DFT results

WTi3C4 (space group I4/mmm)
functional: hybrid DFT (HSE06)
cell volume V: 159.0 Å³
number of atoms in the cell: 16